First-principles data

[HSE] cubic ordered Mg0.75Cd0.25S (space group P-43m): lattice thermal conductivity along a at 300 K by the Boltzmann equation in HSE06 = 13.22 W/(m K), lattice thermal conductivity along b at 300 K by the Boltzmann equation in HSE06 = 13.22 W/(m K), lattice thermal conductivity along c at 300 K by the Boltzmann equation in HSE06 = 13.22 W/(m K), free path beyond which half of the heat is carried at 300 K by the Boltzmann equation in HSE06 = 95.9 nm, mean lattice thermal conductivity with one isotope of each element at 300 K by the Boltzmann equation in HSE06 = 13.70 W/(m K), share of the heat-carrying phonons' scattering that is by four-phonon collisions at 300 K by the Boltzmann equation in HSE06 = 11.0 %
[HSE06+D3] rhombohedral BiSbSeBr (space group R-3m) (remark: k-mesh untested): lattice thermal conductivity along a at 300 K by the Boltzmann equation in HSE06 = 3.31 W/(m K), lattice thermal conductivity along b at 300 K by the Boltzmann equation in HSE06 = 3.31 W/(m K), lattice thermal conductivity along c at 300 K by the Boltzmann equation in HSE06 = 0.56 W/(m K), lattice thermal conductivity in its best direction at 300 K by the Boltzmann equation in HSE06 = 3.31 W/(m K), mean lattice thermal conductivity with one isotope of each element at 300 K by the Boltzmann equation in HSE06 = 2.42 W/(m K)